At the DFT (r2SCAN) level, In2CrZr2S6 (#12) shows a hull distance of 51 meV atom⁻¹, a cohesive energy of the solid of 4.63 eV per atom and a density of 4.17 g/cm3. According to DFT (r2SCAN), ScZrCu (#107) has a formation energy from the elements of -0.10 eV per atom. According to r2SCAN with HSE06 band edges, substitutional sulfur on the phosphorus site (SP) in CaIr2P2 (#154) (growth conditions giving the lowest defect formation energy) has a ΔEf(q = +1) with the Fermi energy at the VBM of 2.01 eV, a ΔEf(q = -1) with the Fermi energy at the VBM of 3.18 eV, a ΔEf(q = -2) with the Fermi energy at the VBM of 3.98 eV and a ΔEf(q = -3) with the Fermi energy at the VBM of 4.82 eV. At the HSE12s+SOC level, Sc2HfCu (P4/mmm) (-1% uniaxial strain along [001]) shows a density of states N(E) averaged over approximately EF ± 0.2 eV of 0.892 states/eV per atom, a Fermi velocity averaged over the Fermi surface of 2.722 10⁵ m/s, a total energy per atom referenced to zero strain of 0.612 meV atom⁻¹ and a uniaxial stress σ (positive in tension) of -1.070 GPa. At the r2SCAN shifted to the HSE06 gap level, Na3CuTi2S6 (C2/m) shows a real part of the refractive index for E ∥ b at 589 nm of 2.57, a refractive index at 589 nm nearly normal to the ab plane of 2.56 and a n(589 nm) at 8° from the a axis of 2.79. At the DFT (r2SCAN) level, a random substitutional alloy of Ni3Ge0.75Fe0.25 (#221) shows an average sphere-integrated spin moment magnitude per Ni atom of 0.35 μ_B and an average sphere-integrated spin moment magnitude per Fe atom of 3.27 μ_B. At the DFT (r2SCAN) level, Ca2(BO3)(OH)·H2O (#1) shows an electron effective mass m* of 0.55 m_0. At the r2SCAN+rVV10 shifted to the HSE06 gap level, CsBr3 (Pnma) shows a refractive index at 589 nm for light polarized along a of 2.45, a real part of the refractive index for E ∥ b at 589 nm of 1.67 and a refractive index nc at 589 nm of 2.33. According to DFT (r2SCAN), La8PdAu2 (#12) has an interband imaginary permittivity ε″ at 0.5 eV of 96, an interband imaginary permittivity ε″ at 0.75 eV of 63, an interband imaginary permittivity ε″ at 1 eV of 47, an interband imaginary permittivity ε″ at 1.25 eV of 39, an interband imaginary permittivity ε″ at 1.5 eV of 33 and an interband imaginary permittivity ε″ at 2 eV of 21. At the MN12-SX level, InAlO3 (#160) (external pressure of 6 GPa) shows a theoretical bandgap energy of 3.54 eV. At the DFT (r2SCAN) level, Y2GaSe (#166) shows a n(Y 4d) per atom summed over filled states of 2.0, a DOS-weighted average of E − EF over occupied Y 4d states of -2.60 eV, a n(Ga 4s) per atom summed over filled states of 1.3, a DOS-weighted average of E − EF over occupied Ga 4s states of -6.04 eV, a n(Ga 4p) per atom summed over filled states of 2.3 and a DOS-weighted average of E − EF over occupied Ga 4p states of -1.37 eV. At the G0W0 from r2SCAN level, SrCaGe (#62) shows a theoretical difference between the direct and fundamental G0W0 band gaps without excitonic effects of 0.02 eV. At the r2SCAN+rVV10 with HSE06 band edges level, C2/c Cu6Sn5(100) on Cmcm SnSe(111) (remark: this method failed a lab check: a barrier's change between two metals on one substrate) shows an electron barrier height of 0.14 eV and a hole barrier height of 0.35 eV. At the DFT (r2SCAN) level, SrZnGe3 (#107) shows an interband imaginary permittivity ε″ at 0.5 eV of 47, an interband imaginary permittivity ε″ at 0.75 eV of 24, an interband imaginary permittivity ε″ at 1 eV of 19, an interband imaginary permittivity ε″ at 1.25 eV of 12, an interband imaginary permittivity ε″ at 1.5 eV of 9.2 and an interband imaginary permittivity ε″ at 2 eV of 14. According to PET-OMat-S (machine-learned potential), Mg3Pd3In (R-3m) has a lowest optical-branch frequency at the BZ center (negative for an imaginary mode) of 45.04 cm-1. At the DFT (r2SCAN) level, CsK2Sc(PO4)2 (P-3m1) shows a formation energy from the elements of -2.79 eV per atom. At the DFT (r2SCAN) level, Rb2CeO3 (C2/m) shows an energy offset between the first and second valence bands of 0.04 eV. According to DFT (PBEsol), Al2BiSbO8 (Immm) has a V/N of 10.8 Å³ per atom. According to hybrid DFT (HSE06), Be4Se3S (I-42m) has a theoretical Eg^dir of 3.56 eV, a theoretical band gap including spin-orbit coupling of 3.33 eV, a density of 3.88 g/cm3 and a decomposition energy ΔEd (compound minus competing phases) of 9 meV atom⁻¹. According to Eliashberg theory (on r2SCAN's linear response, with PBEsol's spin-orbit correction), Sr2PdHg (#11) has a γ (r2SCAN, with SOC correction if any) of 9.80 mJ/(mol K²), a r2SCAN superconducting critical temperature from the anisotropic Eliashberg equations with any spin–orbit coupling (SOC) correction applied of 0.0 K, a λ of 0.37, a superconducting transition temperature from isotropic Eliashberg theory of 0.0 K, an electron–phonon coupling constant times mean square phonon energy (r2SCAN, including any spin–orbit correction) of 33 meV² and an ω_log (r2SCAN, with any SOC correction) of 8.1 meV. At the HLE17 level, the neutral zinc vacancy (VZn) (site 1 of 2) in CdZn2O3 (#4) (simulation box of 24 atoms) shows a net spin magnetisation per cell of 1.988 μ_B and a largest single-site spin moment (m_max) of 0.451 μ_B. According to hybrid DFT (HSE06), RbAlBP2O8(OH) (#14) has a theoretical bandgap energy of 7.24 eV. According to DFT (r2SCAN), Mg8In2Ga (#12) has an In 5s projected DOS at the Fermi level (states/eV per In atom) of 0.086, an In 5p projected DOS at the Fermi level (states/eV per In atom) of 0.47, a Ga 4s projected DOS at the Fermi level (states/eV per Ga atom) of 0.068 and a Ga 4p projected DOS at the Fermi level (states/eV per Ga atom) of 0.48. At the DFT (r2SCAN) level, Hf5Fe4Ag (P4/mmm) shows a silver electric field gradient (Vzz) of -3.74 ×10²¹ V/m² and an EFG asymmetry parameter η at the Ag site of 0.00. At the BEEF-vdW level, Li4SrBi2 (#166) shows a theoretical smallest valence-to-conduction band gap at the same k-point of 0.720 eV. According to PBEsol on HSE06 bands+SOC, holes in 4H-SiC (#186) has a drift mobility at 300 K of 120 cm² V⁻¹ s⁻¹, a weighted mobility μw at 300 K of 340 cm² V⁻¹ s⁻¹, a carrier diffusion coefficient at 300 K of 3.1 cm²/s, a momentum scattering time (300 K) of 90 fs, an acoustic phonon contribution to resistivity (to the nearest 5%) of 40 and a transport effective mass at 300 K of 1.3 m_0. According to DFT (r2SCAN), Ba2ReF8 (#12) has a hull distance of 43 meV atom⁻¹, a cohesive energy of the solid of 5.06 eV per atom, a density of 5.07 g/cm3 and a formation enthalpy with spin-orbit coupling of -3.363 eV per atom. At the DFT (r2SCAN) level, LaY7O12 (#24) shows a V/N of 15.3 Å³ per atom. At the DFT (r2SCAN) level, Ba4Ta2O9 (#165) shows a n(Ba 5p) per atom summed over filled states of 5.9, a centroid of the occupied Ba 5p PDOS (E_VBM = 0) of -10.89 eV, a n(Ta 5d) per atom summed over filled states of 2.4, a centroid of the occupied Ta 5d PDOS (E_VBM = 0) of -3.19 eV, a n(O 2p) per atom summed over filled states of 5.1 and a centroid of the occupied O 2p PDOS (E_VBM = 0) of -1.91 eV. At the r2SCAN+rVV10 level, C28H18N6 (#2) shows a density of states effective mass for electrons of 1.7 m_0, an effective density of states in the conduction band at 300 K of 5.4e+19 cm^-3, a gap to the next-higher conduction band of 2.45 eV, a valence-band hole effective mass of 2.9 m_0, a mdh* of 4.5 m_0 and an effective density of states in the valence band at 300 K of 2.4e+20 cm^-3. At the r2SCAN+rVV10 level, Bi2AlSe4Br (#12) shows a hull distance of 20 meV atom⁻¹, a cohesive energy of the solid of 3.32 eV per atom, a density of 6.70 g/cm3 and a formation enthalpy with spin-orbit coupling of -0.613 eV per atom. At the DFT (r2SCAN) level, LaIrAl (#62) shows a bulk modulus of 94 GPa.